First-principles data

With r2SCAN, we obtain for LaSc2Fe (space group P4/mmm) an average Fe spin magnetic moment within the atomic sphere of 2.28 Bohr magnetons. With r2SCAN+rVV10, we obtain for Al-Si-Ge-Y-O glass (cation ratio Al:Si:Ge:Y = 60:21:10:9) (remark: a learned potential made the glass) a volumetric mass density of 3.378 g/cm3, a Young modulus of 121.982 GPa, an average coordination number of the cations of 4.617, a mean bond length of 1.838 Å and a formation energy per atom of -3.044 eV/atom. Calculations on MnRh3Ge2 (space group P6_3/mmc, hexagonal) with r2SCAN yield an electron occupation of the 3d subshell per manganese atom of 5.4, a DOS-weighted average of E − E_F over occupied Mn 3d states of -3.10 eV, an electron occupation of the 4d subshell per rhodium atom of 8.4, a DOS-weighted average of E − E_F over occupied Rh 4d states of -2.75 eV, an electron occupation of the 4s subshell per germanium atom of 1.4 and a DOS-weighted average of E − E_F over occupied Ge 4s states of -9.53 eV. Calculations on Rb2CdVCl6 (space group Fm-3m, cubic) with r2SCAN+U+rVV10 shifted to the HSE06 gap yield a static refractive index n(0) of 1.75, a high-frequency relative permittivity of 3.06, a n at 589 nm of 1.77, an Abbe number of 40, a lowest photon energy with direct absorption coefficient α_dir ≥ 1 μm⁻¹ of 5.42 eV and a calculated absorption threshold measured from the band-gap energy of 2.48 eV. Calculations on Ir4Ge3 (space group I-43d, cubic) with r2SCAN yield an E_form of 0.20 eV/atom. With r2SCAN, we obtain for Nb2Ni2Pd (space group P4/mbm, tetragonal) a wavelength of the reflectance dip of 620 nm and a reflectance at the dip minimum of 50 %. Calculations on Ba3SrIn (space group Pmma) with r2SCAN yield an unsigned quadrupole coupling constant (QCC) of In of 130 MHz and a highest nuclear quadrupole resonance frequency of indium of 20.5 MHz. With r2SCAN, we obtain for LaRhPdGa2 (space group P4/nmm, tetragonal) a Re ε_r at 633 nm wavelength of -5.4 and an imaginary relative permittivity (2nk) at 633 nm of 18. Calculations on BaSn3I8 (space group R-3m, rhombohedral) with r2SCAN+rVV10 yield an energy above the convex hull of 39 meV/atom, a cohesion energy of 2.90 eV/atom, a ρ_calc of 4.79 g/cm3 and a formation energy with SOC of -0.857 eV/atom. With DD-RSH-CAM, we obtain for N on Se's site in SrCu2GeSe4 (space group Ama2) (site 4b at 0.25 0.05 0.25) (remark: further charges may be stable) a (0/−) charge transition level above the VBM of 1.06 eV and a (0/−) charge transition level below the CBM of 1.18 eV. With TASK, we obtain for Ga4SnSb2Se (space group I-42m, tetragonal) an electron effective mass m* of 0.04 m_e. Calculations on LaAl4 (space group I4/mmm, tetragonal) with r2SCAN yield a N(E_F) of 0.50 per eV per atom.